Computed values

We ran PBEsol+DMFT on triclinic AuCuInPd [P-1] and found that its Sommerfeld coefficient γ is 3.416 mJ/(mol K²). We ran PBEsol+DMFT on orthorhombic PtRu3 [Imm2] and found that its Sommerfeld coefficient γ is 12.116 mJ/(mol K²). We ran PBEsol+DMFT on tetragonal Al2CoCu [P4/mmm] (in the TiCuAl2 lattice) and found that its Sommerfeld coefficient γ is 12.244 mJ/(mol K²). When tetragonal AlCuMo2 [P4/mmm] is calculated with PBEsol+DMFT, the Sommerfeld coefficient γ is 4.868 mJ/(mol K²).